Calculations on P substituting for Te in CsAlTe2 in C2/c (1 in 24) with PET-OMat-S (machine-learned potential) yield a substitution energy of 1.29 eV.
With MS1, we obtain for $\mathrm{Ru_{Fe}}$ in epsilon-Fe (1 in 36) (remark: doubtful: it includes the strain energy of another functional's geometry) a substitution energy of -5.58 eV.
With SevenNet-l3i5+D3(BJ) (machine-learned potential), we obtain for $\mathrm{Br_{S}}$ in CuAu-type CuInS$_2$ (1 in 16) a substitution energy of 0.63 eV.
With MACE-MPA-0 (machine-learned potential), we obtain for $\mathrm{Cd_{Au}}$ in Au1 Rh3 Zn4 in Pmmm, No. 47 (1 in 4) a substitution energy of 0.50 eV.
Calculations on Sb substituting for Sn (9-fold site) in LaRh6Sn4 in P-6m2 (1 in 12) with PET-MAD-S 1.6 (machine-learned potential) yield a substitution energy of -0.37 eV.
Calculations on $\mathrm{Mo_{W}}$ in Ba2 O5 W1 in Pnma, No. 62 (1 in 4) with r2SCAN+D3(BJ)-ATM yield a substitution energy of 1.06 eV.
Calculations on $\mathrm{Al_{Zn}}$ in Ba1 Sr4 Zn1 in P4/mmm, No. 123 (1 in 4) with r2SCAN+SOC (remark: doubtful: it includes the strain energy of another functional's geometry) yield a substitution energy of 0.05 eV.
Calculations on $\mathrm{Li_{Fe}}$ in Fe3 Ge1 in Pm-3m, No. 221 (1 in 24) with r2SCAN meta-GGA (remark: doubtful: it includes the strain energy of another functional's geometry) yield a substitution energy of 0.31 eV.
Calculations on $\mathrm{S_{P}}$ in Ba1 Ir1 P1 in P2$_1$3, No. 198 (1 in 8) with PET-OMat-S (machine-learned potential) yield a substitution energy of 0.20 eV.
With r2SCAN+D3(BJ), we obtain for $\mathrm{Cl_{Te}}$ in tetradymite-type Bi$_2$Se$_2$Te (1 in 7) (remark: doubtful) a substitution energy of -0.71 eV.
With vdW-DF-cx, we obtain for $\mathrm{Lu_{Sc}}$ (next to 4 Cu, 7 Ga and 4 Sc) in Cu2 Ga3 Sc3 in Cmcm, No. 63 (1 in 18) (remark: doubtful: it includes the strain energy of another functional's geometry) a substitution energy of 0.05 eV.
Calculations on $\mathrm{Si_{Ge}}$ in Co1 Ge1 Mn2 in F-43m, No. 216 (1 in 8) with DFT (PBEsol) (remark: doubtful) yield a substitution energy of -0.90 eV.
With DFT (PBEsol), we obtain for $\mathrm{In_{V}}$ in a sheet of Hf1 S2 Se2 V1 (1 in 6) (remark: doubtful: the cells may be in different spin or electronic states, so their differences needn't come from the stated change) a substitution energy of 1.41 eV.
Calculations on $\mathrm{Ga_{Zn}}$ in kesterite-type Cu$_2$ZnGeTe$_4$ (1 in 4) with optB88-vdW (remark: doubtful: it includes the strain energy of another functional's geometry) yield a substitution energy of 0.29 eV.
With r2SCAN meta-GGA, we obtain for Pd substituting for Ta in Ta2O5 in Cmmm (1 in 8) a substitution energy of 11.79 eV.
With r2SCAN meta-GGA, we obtain for $\mathrm{Nb_{Bi}}$ in trirutile MgBi$_2$O$_6$ (1 in 8) a substitution energy of -6.77 eV.